compound & space group & case & method & remark & result \\
\hline
Ag1 La7 Pt2 & P4/mbm & - & DFT-r2SCAN & - & calculated band gap 0.00 eV \\
Ba3In2O5F2 & I4/mmm & - & DFT-r2SCAN & - & hole mass (in the ab plane) 0.55 m_e \\
Ge2 In3 Mg3 Rh1 & P-62m & - & DFT-r2SCAN & - & resistivity times mean free path along worst axis 22.6 ×10⁻¹⁶ Ω m² \\
I6 Pb1 Sr2 & C2/m & - & r²SCAN+rVV10 & - & field gradient Vzz (Sr) 1.01 ×10²¹ V/m²; field gradient's asymmetry (Sr) 0.12; quadrupole coupling size (Sr) 7.45 MHz; highest NQR line (Sr) 1.24 MHz; field gradient Vzz (Pb) 2.45 ×10²¹ V/m²; field gradient's asymmetry (Pb) 0.01 \\
Mg1 Rh1 Ru1 Ti1 & F-43m & - & DFT-r2SCAN & - & colour CIELAB (L*) 76; colour CIELAB (a*) -3; colour CIELAB (b*) -3; colour CIELAB (C*) 4 \\
Ac1 La1 Rb2 Se4 & P2/m & - & DFT-HSE06 & - & calculated smallest direct gap 3.168 eV; hole mass (harmonic mean over directions) 0.610 m_e; shear modulus (Hill average) 18.92 GPa; Young's modulus (Hill average) 47.39 GPa; Poisson's ratio (Hill average) 0.253; longitudinal speed of sound in a polycrystal 3.384 km/s \\
Ca1 Ga1 Ni1 Si1 & R3m & - & DFT-r2SCAN & - & field gradient Vzz (Ca) -1.25 ×10²¹ V/m²; field gradient's asymmetry (Ca) 0.00; quadrupole coupling size (Ca) 1.23 MHz; highest NQR line (Ca) 0.264 MHz; field gradient Vzz (Ni) 1.08 ×10²¹ V/m²; field gradient's asymmetry (Ni) 0.00 \\
Y3Au2Zn & P4/mmm & - & DFT-r2SCAN & - & states at Fermi level with spin-orbit coupling 0.59 per eV per atom \\
Al1 In1 O3 & P6_3/mmc & chlorine at the oxygen position (ClO), site 4f at 1/3 2/3 0.09, in the growth that favours it most & r²SCAN with HSE06 band edges & - & formation energy with Fermi level at valence band top (charge +1) 0.08 eV; formation energy with Fermi level at valence band top (charge 0) 4.09 eV \\
hexagonal barium aluminum oxide & P6_3 & - & DFT-r2SCAN & - & highest phonon frequency 944 cm-1; highest longitudinal phonon frequency at gamma 944 cm-1; mean phonon frequency 414 cm-1; Debye temperature of the mean phonon frequency 794 K; widest phonon gap 76 cm-1; zero point energy 77.0 meV/atom \\
Ca2Pd6As & R-3m & - & DFT-r2SCAN & - & bulk modulus 116 GPa \\
Al5 Hf1 Pd6 & Immm & - & DFT-r2SCAN & - & unscreened plasma energy of free electrons 4.82 eV; least unscreened plasma energy over polarisations 3.74 eV; lowest plasmon 17.05 eV; plasmonic quality −ε1/ε2 at 633 nm 0.25; sunlight absorbed by an opaque piece 38 %; daylight through a 10 nm film 31 % \\
Bi3AsTe6 & R3m & Te vacancy, site 3a at 0 0 0.7, in the growth that favours it most & r²SCAN+rVV10 with HSE06 band edges & further charges may be stable & formation energy with Fermi level in mid gap 1.06 eV \\
Mg4Ag3Al & Im-3m & (211) surface & DFT-r2SCAN & - & surface energy 0.99 J/m2 \\
MgCdZn2Se4 & P3m1 & - & DFT-PBEsol & - & bulk modulus 55 GPa \\
lithium indium disulfide & I4_1/amd & - & DFT-r2SCAN & - & net magnetic moment 0.00 μB/atom \\